At the r²SCAN level, Rb2MgSnO4 (I-4) shows a hole self-trapping energy of 0.70 eV and a depth of the self-trapped hole's level of 1.84 eV.
According to r2SCAN+rVV10, CuInMgTe3 (No. 122) (remark: no self-trapped carrier was found) has a hole self-trapping energy of 0.00 eV.